Computed values

According to DFT-PBE, monoclinic GeSeSnTe in Cm, no. 8 has a cell volume of 465.6 Å³, a number of formula units Z of 4 and a volume per atom of 29.10 Å³.
According to N12, tetragonal Hg4MgSTe4 in I-4m2, no. 119 has a cell volume of 657.2 Å³ and a number of formula units Z of 2.
At the DFT-PBEsol level, Sc5HfN6 in C2/m shows a cell volume (24 atoms) of 267.7 Å³.
At the PET-OMat-S (machine-learned potential) level, tetragonal PbSe2Sn in P4/mmm, no. 123 shows a cell volume (4 atoms) of 115.9 Å³ and a volume per atom of 28.98 Å³.
At the r²SCAN+rVV10 level, rhombohedral In2MoS2 in R3m, no. 160 shows a cell volume (hexagonal axes) of 325.8 Å³, a number of atoms in the cell of 15 and a volume per atom of 21.72 Å³.
According to DFT (r2SCAN), tetragonal Cd5OTe4 in I-4m2, no. 119 has a cell volume (Z = 2) of 603.2 Å³.
At the HISS level, A15 Mo3Pt shows a cell volume of 120.7 Å³ and a number of formula units Z of 2.
At the DFT (r2SCAN) level, orthorhombic Rh2Te in Cmcm, no. 63 shows a cell volume of 256.1 Å³, a number of formula units Z of 4 and a volume per atom of 21.34 Å³.
According to DFT (r2SCAN), tetragonal AgHf2Re in P4/mmm, no. 123 has a cell volume (4 atoms) of 74.36 Å³ and a volume per atom of 18.59 Å³.
According to DFT-PBEsol, Ti3GeO4 in Imm2 has a cell volume (16 atoms) of 169.5 Å³.
According to DFT-PBEsol, Hf2Sn in I4/mcm has a cell volume (12 atoms) of 259.0 Å³ and a volume per atom of 21.58 Å³.
At the rMS-RPBEl level, orthorhombic As2Hg in Fmmm, no. 69 shows a cell volume of 300.3 Å³ and a number of formula units Z of 4.
According to optB88-vdW, tetragonal AgAsSc2Se2 in I-4m2, no. 119 has a cell volume of 338.1 Å³ and a number of atoms in the cell of 12.
According to r²SCAN+rVV10, Pd5AlI2 in I4/mmm has a cell volume of 324.2 Å³ and a number of formula units Z of 2.
According to HSE12s, tetragonal FeMgSc2 in P4/mmm, no. 123 has a cell volume (4 atoms) of 77.61 Å³.
At the MS2 level, orthorhombic Ba2LaO6Ta in Pmm2, no. 25 shows a cell volume of 179.4 Å³ and a number of atoms in the cell of 10.